Simulation summary

According to r2SCAN, harmonic, Hf4AsN4Te (space group P2/m) has an upper bound over lower bound of the lowest forbidden phonon frequency range (DFT-r2SCAN, 1 if there is none) of 1.82, a zero-point energy (ZPE) calculated with r2SCAN of 55.5 meV/atom and a DFT (r2SCAN) vibrational entropy at T = 298 K of 260 J/(mol K).